formula  symmetry  method  result
trigonal ZrGe₂SiO₈  P3m1, no. 156  rigid-ion Morse (force field)  unit cell volume 270.3 Å³; number of atoms in the cell 12
orthorhombic silicon(IV) selenide  -  optB88-vdW  unit cell volume (Z = 4) 339.6 Å³; volume per atom 28.30 Å³
pyrochlore Tl₂Ge₂O₇  -  DFT (r2SCAN)  unit-cell volume 975.0 Å³; number of atoms in the cell 88; volume per atom 11.08 Å³
monoclinic TiW  P2₁/m, no. 11  DFT-PBEsol  unit-cell volume 62.92 Å³; number of atoms in the cell 4
monoclinic Mo₅Ta  C2/m, no. 12  PET-MAD-S 1.6 (machine-learned potential)  volume of the conventional unit cell (12 atoms) 193.0 Å³
orthorhombic Pt₄Ni₄Ru₄TiTa₃  Immm, no. 71  MACE-MPA-0 (machine-learned potential)  cell volume 456.1 Å³; number of atoms in the cell 32
LiMgBr3  R-3  r2SCAN+rVV10  volume of the conventional unit cell (hexagonal axes, Z = 6) 719.4 Å³
AuAlS2  P42/m  MACE-MPA-0 (machine-learned potential)  cell volume V (Z = 2) 222.9 Å³